According to DFT-PBEsol, hexagonal Re4W2CN (P-6m2) has a magnetic moment per formula unit of 0.00 μB. At the DFT-r2SCAN level, monoclinic Co2SrBaF8 (P2_1/m) shows a total spin moment per formula unit of 0.00 μB. According to r²SCAN+rVV10, trigonal Zn2NaKP2 (P-3m1) has a total spin moment of 0.00 μB/formula unit. At the DFT-r2SCAN level, tetragonal VTa4C5 (I4/m) shows a net magnetic moment of 0.00 μB per formula unit. According to DFT-r2SCAN, MoMnNi14 (P4/mmm) has a magnetic moment of 11.50 μB/formula unit. At the DFT-r2SCAN level, BaI2 (P-62m) shows a magnetic moment per formula unit of 0.00 μB. According to DFT-r2SCAN, Sr5Co2N4 (P4/ncc) has a net magnetic moment of 0.00 μB/formula unit. According to r²SCAN+rVV10, stage-1 potassium graphitide has a total magnetic moment per formula unit of 0.00 μB. At the DFT-r2SCAN level, cubic Ga8CoW (Pm-3m) shows a magnetic moment of 0.00 μB per formula unit. According to r²SCAN+rVV10, TlBiCdTe3 (Cmcm) has a total magnetic moment of 0.00 μB/formula unit. According to DFT-PBEsol, orthorhombic Fe2Mn2YGdSi4 (C222) (remark: another spin order may be lower) has a magnetic moment per formula unit of 12.46 μB. At the r²SCAN+rVV10 level, Cs2IrBr6 (Fm-3m) shows a magnetic moment of 1.00 μB per formula unit.